Calculated properties

formula & symmetry & system & theory & remark & result \\
\hline
orthorhombic Sc$_5$Pt$_6$In & Immm & - & r²SCAN & - & volume 17.7 Å³ per atom \\
monolayer Mo$_{0.5}$W$_{0.5}$S$_2$ stacked on monolayer ZrS$_2$ & - & - & r²SCAN+rVV10 with HSE06 band edges & this method failed a lab check: barrier for holes & hole barrier from the lower sheet into the upper -0.890 eV \\
trigonal SiB$_2$CS$_2$ & P3m1 & - & r²SCAN+rVV10 & - & volume 12.6 Å³ per atom \\
CoPd2Ni6 & C2/m & - & BEEF-vdW & - & net magnetic moment 0.71 μB per atom \\
hexagonal CrPt$_5$ & P-62m & - & r²SCAN & - & volume 15.1 Å³ per atom \\
triclinic ordered Ge$_{0.1875}$Si$_{0.8125}$ & P1 & - & HSE06 with spin–orbit coupling & - & undoped Seebeck coefficient with scattering by density of states (600 K) 19 μV/K; undoped Seebeck coefficient with scattering by density of states (900 K) 39 μV/K \\
orthorhombic Cu$_2$HgSiS$_4$(010) covered by hexagonal Ti$_2$AlC(0001) & - & - & r²SCAN+rVV10 & - & shortest distance across 2.33 Å; interface dipole -0.07 eV \\
O$_{6}$RuScSr$_{2}$ & #225 & - & r²SCAN & - & volume 12.7 Å³ per atom \\
tetragonal BaSr$_4$Au$_2$O$_8$ & I4/mmm & V$_\text{Au}$ & HSE06 & further charges may be stable & transition level above valence band (+3/+2) 0.27 eV; transition level below conduction band (+3/+2) 2.75 eV; transition level above valence band (-1/-3) 1.95 eV; transition level below conduction band (-1/-3) 1.07 eV \\
monoclinic CaMg$_3$GeN$_4$ & Cm & V$_\text{Mg}$, 2a site at (0.79, 0, 0.15) & HSE06 & - & transition level above valence band (-1/-2) 0.98 eV; transition level below conduction band (-1/-2) 1.35 eV \\
orthorhombic ordered Mg$_{0.5}$Cd$_{0.5}$Se & Pmn2$_1$ & - & r²SCAN+rVV10 shifted to the HSE06 gap & - & calculated onset above band gap 0.24 eV; onset of direct absorption at 10 per μm 3.23 eV; direct absorption at 589 nm 0.57 per μm; efficiency of an ideal solar cell 0.5 μm thick by direct absorption 18.0 % \\
tetragonal Ga$_7$Ge$_2$ & I4/mmm & - & r²SCAN & - & volume 19.9 Å³ per atom \\
monoclinic Sr$_2$Ca$_3$Zn$_2$ & C2/m & - & r²SCAN & - & density 2.77 g/cm³ \\
orthorhombic WMnRhIr & Pmmm & - & r²SCAN & - & plasma frequency 5.51 eV; rms Fermi velocity 4.36 ×10⁵ m/s; resistivity times mean free path 8.30 ×10⁻¹⁶ Ω m²; lowest plasma frequency 5.35 eV; highest plasma frequency 5.76 eV; resistivity times mean free path along best axis 7.58 ×10⁻¹⁶ Ω m² \\
tetragonal LaBiO$_2$Te & I4mm & negative charge carriers (e⁻) & r²SCAN with spin–orbit coupling & The undoped crystal's own electrons and holes change the coefficient by 10 μV/K or more up to 10¹⁹ per cm³ at 900 K, and the second set's often at heavier doping and lower temperature too. Those values hang on the gap, and on giving electrons and holes the same relaxation time. r2SCAN usually makes a gap too narrow. HSE06 gives these bands a gap of 1.01 eV & highest power factor over relaxation time (300 K) 10 ×10¹⁰ W/(m K² s); highest power factor over relaxation time (600 K) 24 ×10¹⁰ W/(m K² s); highest power factor over relaxation time (900 K) 35 ×10¹⁰ W/(m K² s) \\
monoclinic Li$_3$Cu$_2$Mg$_2$Cr$_3$O$_{10}$ & C2/m & - & r²SCAN+U & - & net magnetic moment 0.00 μB per atom \\
La3NiAlS7 & P63 & at 600 K & r²SCAN & - & frequency below which heat is carried (50%) 35 cm-1; frequency below which heat is carried (90%) 84 cm-1 \\
monoclinic Rh$_3$Bi$_2$Te$_2$ & P2$_1$/c & - & r²SCAN & - & resistivity times mean free path along worst axis 28.9 ×10⁻¹⁶ Ω m² \\
monoclinic Bi$_2$Si$_2$O$_7$ & C2/m & at p = 12 GPa & r²SCAN & - & static dielectric constant 15.7 \\
SrMg2Bi2 & P-3m1 & - & r²SCAN with spin–orbit coupling & The undoped crystal's own electrons and holes change the coefficient by 10 μV/K or more up to 10¹⁸ per cm³ at 600 K and up to 10¹⁹ at 900 K, and the second set's often at heavier doping and lower temperature too. Those values hang on the gap, and on giving electrons and holes the same relaxation time. r2SCAN usually makes a gap too narrow. HSE06 gives these bands a gap of 0.50 eV & undoped Seebeck coefficient (600 K) -92 μV/K; undoped Seebeck coefficient (900 K) -86 μV/K \\
cubic AgCu$_4$Sn & F-43m & - & r²SCAN & - & density of states within about 0.2 eV of the Fermi level 0.378 states/eV per atom \\
ZrCrAl4 & Pmma & - & r²SCAN & - & resistivity times mean free path along worst axis 56.7 ×10⁻¹⁶ Ω m² \\
monoclinic BaFe$_2$(SeO$_3$)$_4$ & P2/c & - & r²SCAN+U & - & bulk modulus 54 GPa \\
Mg4Zn3O7 & I4/mmm & Ag substituting for Zn (site 2 of 2), 6.67% Ag & LDA & doubtful: the moment doesn't fit the electron count, so bands are partly filled on this k-mesh & net spin moment of the cell 0.778 μB; largest spin moment on one atom 0.284 μB \\
tetragonal Ti$_5$Se$_4$(110) covered by cubic Pb(100) & - & - & r²SCAN+rVV10 & - & work of separation 0.737 J/m²; shortest distance across 3.04 Å; contact potential 0.225 eV \\
trigonal Li$_9$Al$_4$Sn$_5$(0001) slab & P-3m1 & terminated by half a layer of Li, with Li and Sn beneath and, on the other side, terminated by half a layer of Li, with Sn beneath & r²SCAN & - & mean tensile surface stress averaged over directions 1.2 N/m \\
Cu3Mg(OH)6Cl2 & P-3m1 & - & r²SCAN+rVV10 shifted to the HSE06 gap & - & refractive index at long wavelengths 1.74; electronic permittivity 3.01; refractive index at 589 nm 1.76; birefringence at long wavelengths 0.005; birefringence at 589 nm 0.002; Abbe number 36 \\
hexagonal CsMnI$_3$ & P6$_3$/mmc & - & r²SCAN+U+rVV10 & - & mean electron effective mass 1.40 electron masses \\
monoclinic Au$_3$Sn$_5$Sb & P2/m & 119Sn Mössbauer resonance & r²SCAN & - & mean isomer shift against CaSnO3 or SnO2 2.32 mm/s \\
tetragonal Co$_2$B & I4/mcm & - & PBEsol+DMFT at 600 K with a fixed double counting & - & magnetic ions' share of the states at the poorer edge of the gap by DMFT, taken as 0 if there is no gap or a wide band sets it 0.00 %; mean lasting moment of the Co atoms by DMFT 0.46 μB \\
tetragonal RaSr$_3$Zr$_4$O$_{12}$ & I4mm & - & HSE06 & - & calculated band gap 4.81 eV \\
triclinic KLa$_2$CuMo$_4$O$_{16}$ & P1 & - & the study of doping limits (r²SCAN, against HSE06's band edges) & - & n-type doping limit below the conduction-band bottom 1.97 eV \\